DFT results

rutile lead dioxide (PbO2) by r²SCAN → isochoric molar heat capacity at 50 K 15.0 J/(mol K), isochoric molar heat capacity at 100 K 31.5 J/(mol K), isochoric molar heat capacity at 200 K 51.0 J/(mol K), isochoric molar heat capacity at 298 K 61.2 J/(mol K), isochoric molar heat capacity at 600 K 70.8 J/(mol K), isochoric molar heat capacity at 1000 K 73.2 J/(mol K) [experimental value: heat capacity 64.64 J/(mol K) (298 K)]
hexagonal Hf4AlAsN2 (P-6m2, #187) by r²SCAN → E above hull 119 meV/atom, atomisation energy per atom 6.44 eV per atom, DOS at EF 0.30 per eV per atom, bare Sommerfeld coefficient 5.60 mJ/(mol K²), mass density 11.32 g/cm3, DFT+SOC formation energy -1.256 eV per atom
tetragonal BaS2 (barium disulfide) (I4/mcm, #140) by r²SCAN+rVV10 → isochoric molar heat capacity at 50 K 26.7 J/(mol K), isochoric molar heat capacity at 100 K 49.8 J/(mol K), isochoric molar heat capacity at 200 K 64.8 J/(mol K), isochoric molar heat capacity at 298 K 69.6 J/(mol K), isochoric molar heat capacity at 600 K 73.5 J/(mol K), isochoric molar heat capacity at 1000 K 74.4 J/(mol K)
olivine-type LiScSiO4 by a learned potential, quasi-harmonic to first order, at constant pressure, without any electrons' part, on a structure that the potential relaxed and DFT didn't → heat capacity at constant pressure at 300 K by a learned potential 121.1 J/(mol K)
WTiSiGe3 (C2), (100) surface, 8.4 Å film by PBEsol+DMFT → linear specific heat coefficient γ 8.550 mJ/(mol K²)
tetragonal MgVCo2 (P4/mmm, #123) by r²SCAN → E above hull 34 meV/atom, atomisation energy per atom 4.00 eV per atom, DOS at EF 0.39 per eV per atom, bare Sommerfeld coefficient 3.64 mJ/(mol K²), mass density 6.16 g/cm3
Nb3Mn8Zn (Cm) by r²SCAN → atomisation energy per atom 3.84 eV per atom, DOS at EF 0.72 per eV per atom, bare Sommerfeld coefficient 20.5 mJ/(mol K²), mass density 7.52 g/cm3
Ti4Mo2Al3C3 (C2/c) by r²SCAN → E above hull 53 meV/atom, atomisation energy per atom 5.96 eV per atom, DOS at EF 0.34 per eV per atom, bare Sommerfeld coefficient 9.6 mJ/(mol K²), mass density 5.15 g/cm3